Computed values

## BaNi6As2 (space group P4/mmm)
r2SCAN meta-GGA results
average Bader volume of Ba: 25.8 Å3
average Bader volume of Ni: 11.9 Å3
average Bader volume of As: 22.4 Å3

## film of Ni (001) on YF3 (111)
r²SCAN+rVV10 results
remark: this method failed a lab check: a work of adhesion's change between two substrates
W_sep: 0.840 J m-2
min(W_sep, 2γ_metal): 0.844 J m-2
contact angle: 135 degrees